With SOGGA11, we obtain for Ru4Nb3C6 [R-3m] a density of states within about 0.4 eV of the Fermi level of 0.471 states/eV per atom.